## Sr2P6O17 (P21)
DFT (r2SCAN) results
powder SHG coefficient: 0.18 pm/V
maximum SHG coefficient d for parallel pump and harmonic polarizations: 0.29 pm/V
nonlinear optical Miller delta δ_M: 0.053 pm/V

## monoclinic ordered Sc0.25Ga0.75N (Cm)
DFT (r2SCAN) results
powder SHG coefficient: 7.93 pm/V
maximum SHG coefficient d for parallel pump and harmonic polarizations: 11.0 pm/V
nonlinear optical Miller delta δ_M: 0.073 pm/V

## tetragonal AgMg2InS4 (I-42m)
DFT (r2SCAN) results
powder SHG coefficient: 3.79 pm/V
maximum SHG coefficient d for parallel pump and harmonic polarizations: 5.18 pm/V
nonlinear optical Miller delta δ_M: 0.068 pm/V

## ZnIn2TeS3 (P1)
DFT (r2SCAN) results
powder SHG coefficient: 29.1 pm/V
maximum SHG coefficient d for parallel pump and harmonic polarizations: 52.3 pm/V
nonlinear optical Miller delta δ_M: 0.183 pm/V

## orthorhombic zinc(II) chloride
DFT (r2SCAN) results
powder SHG coefficient: 0.86 pm/V
maximum SHG coefficient d for parallel pump and harmonic polarizations: 1.53 pm/V
nonlinear optical Miller delta δ_M: 0.110 pm/V

## monoclinic ordered MgSiAs0.5P1.5 (C2)
DFT (r2SCAN) results
powder SHG coefficient: 36.9 pm/V
maximum SHG coefficient d for parallel pump and harmonic polarizations: 51.7 pm/V
nonlinear optical Miller delta δ_M: 0.109 pm/V

## rhombohedral YScIn2O6 (R3)
DFT (r2SCAN) results
powder SHG coefficient: 1.17 pm/V
maximum SHG coefficient d for parallel pump and harmonic polarizations: 1.78 pm/V
nonlinear optical Miller delta δ_M: 0.035 pm/V